{"compound": "BaMg₂Bi₂", "space_group": "P3̄m1, No. 164", "method": "SevenNet-l3i5 (machine-learned potential)", "unit cell volume [Å³]": 175.8, "number of atoms in the cell": 5}
{"compound": "AgPtAuO2", "space_group": "P-3m1", "method": "DFT (r2SCAN)", "volume of the conventional unit cell (Z = 16) [Å³]": 1160, "volume per atom [Å³]": 14.50}
{"compound": "hexagonal diamond silicon", "method": "DFT-LDA", "cell volume [Å³]": 78.94, "number of atoms in the cell": 4}
{"compound": "ScPd₆In₂", "space_group": "P6̄2m, No. 189", "method": "hybrid DFT (HSE06)", "volume of the conventional unit cell [Å³]": 150.7, "number of atoms in the cell": 9}
{"compound": "K2HfCl6", "space_group": "P-31m", "method": "HSEsol", "unit-cell volume (Z = 1) [Å³]": 277.6}
{"compound": "ordered Hf₀.₅Zr₀.₅Se₂", "space_group": "P4/nbm, No. 125", "method": "MACE-MPA-0 (machine-learned potential)", "cell volume (12 atoms) [Å³]": 290.8}
{"compound": "Co₁₁Si₂₈", "space_group": "R3̄m, No. 166", "method": "DFT (r2SCAN)", "cell volume (hexagonal axes) [Å³]": 1584, "number of formula units Z": 3, "volume per atom [Å³]": 13.54}
{"compound": "CaZn₄Te₅", "space_group": "I4̄m2, No. 119", "method": "r²SCAN+rVV10", "unit cell volume [Å³]": 614.8, "number of formula units Z": 2, "volume per atom [Å³]": 30.74}
{"compound": "magnesium orthostannate", "space_group": "P3̄m1, No. 164", "method": "DFT (r2SCAN)", "conventional cell volume [Å³]": 168.2, "number of formula units Z": 2}
{"compound": "zirconium silicate", "space_group": "F4̄3m, No. 216", "method": "DFT (PBE)", "conventional cell volume (Z = 4) [Å³]": 571.4, "volume per atom [Å³]": 23.81}
{"compound": "Si2As2O7", "space_group": "P-1", "method": "r²SCAN+rVV10", "unit cell volume (Z = 4) [Å³]": 704.9}
{"compound": "Hf2TaZr3N6", "space_group": "R32", "method": "SevenNet-l3i5 (machine-learned potential)", "volume of the conventional unit cell (hexagonal axes, Z = 3) [Å³]": 422.7, "volume per atom [Å³]": 11.74}
{"compound": "niobium monoxide", "space_group": "Pm3̄m, No. 221", "method": "DFT (r2SCAN)", "cell volume V (6 atoms) [Å³]": 75.00}
{"compound": "nickel bromate", "space_group": "P2₁, No. 4", "method": "r²SCAN+U", "unit-cell volume [Å³]": 253.8, "number of atoms in the cell": 18, "volume per atom [Å³]": 14.10}
{"compound": "Er₄Lu₃Pd₄", "space_group": "I4/mmm, No. 139", "method": "DFT (r2SCAN)", "cell volume V [Å³]": 505.8, "number of atoms in the cell": 22, "volume per atom [Å³]": 22.99}
{"compound": "fcc platinum", "method": "DFT (r2SCAN)", "unit cell volume [Å³]": 61.31, "number of atoms in the cell": 4}
{"compound": "pyrochlore Y₂Rh₂O₇", "method": "revTPSS", "unit cell volume [Å³]": 1042, "number of formula units Z": 8}
{"compound": "Co₆Zn₃Al₂Ga", "space_group": "Cmmm, No. 65", "method": "DFT (r2SCAN)", "volume of the unit cell [Å³]": 272.2, "number of formula units Z": 2}
{"compound": "NaGaSeTe", "space_group": "R3m", "method": "PBE+D3(BJ)", "volume of the unit cell (hexagonal axes, 12 atoms) [Å³]": 326.2, "volume per atom [Å³]": 27.18}
{"compound": "AgZnAsO4", "space_group": "I-4", "method": "hybrid DFT (HSE06)", "unit cell volume (14 atoms) [Å³]": 213.3}
{"compound": "Ag₂CuAl₄", "space_group": "Imm2, No. 44", "method": "PET-OMAD-S (machine-learned potential)", "volume of the unit cell [Å³]": 214.8, "number of formula units Z": 2}
{"compound": "CsLaIrO₄", "space_group": "I4mm, No. 107", "method": "DFT (PBE)", "conventional cell volume [Å³]": 213.5, "number of atoms in the cell": 14}
{"compound": "Cd3STe2", "space_group": "I4/mmm", "method": "DFT (r2SCAN)", "volume of the conventional unit cell [Å³]": 312.8, "number of formula units Z": 2}
{"compound": "Sr₂UCoO₆", "space_group": "Fm3̄m, No. 225", "method": "MACE-MPA-0 (machine-learned potential)", "unit-cell volume [Å³]": 574.8, "number of formula units Z": 4}
{"compound": "Cs2Ce2HfS6", "space_group": "C2/m", "method": "r²SCAN+rVV10", "unit cell volume [Å³]": 693.4, "number of atoms in the cell": 22}
{"compound": "lithium zinc germanate", "space_group": "I4̄2m, No. 121", "method": "DFT (r2SCAN)", "volume of the unit cell [Å³]": 170.2, "number of atoms in the cell": 16}
{"compound": "Y₃SbAs₂", "space_group": "Immm, No. 71", "method": "DFT (PBE)", "unit cell volume (Z = 2) [Å³]": 317.0}
{"compound": "TlPbF₃", "space_group": "P4/nmm, No. 129", "method": "r²SCAN+rVV10", "cell volume (Z = 2) [Å³]": 174.6, "volume per atom [Å³]": 17.46}
{"compound": "SrAgCl6", "space_group": "R-3m", "method": "DFT (PBEsol)", "cell volume V (hexagonal axes, Z = 3) [Å³]": 620.7}
{"compound": "wurtzite aluminum nitride", "method": "RPBE", "unit cell volume [Å³]": 43.13, "number of atoms in the cell": 4}
{"compound": "IrRh", "space_group": "P4/mmm, No. 123", "method": "PET-OMat-S (machine-learned potential)", "conventional cell volume [Å³]": 28.51, "number of atoms in the cell": 2, "volume per atom [Å³]": 14.26}
{"compound": "Li₂Al₂TeSe₃", "space_group": "C2, No. 5", "method": "hybrid DFT (HSE06)", "cell volume [Å³]": 396.2, "number of formula units Z": 2}